Computed values

1. Ti3CoIr2Al6 (space group #65), at p = 15 GPa: DFT (r2SCAN) longest distance from Ir to its first shell of neighbours 2.842 Å, change in volume -7.851 %